Computed values

r2SCAN+rVV10 fit to orders, Monte Carlo predicts that KCrSe₂ [Fd3̄m] has a T_C (energy-mapping method) of 279 K.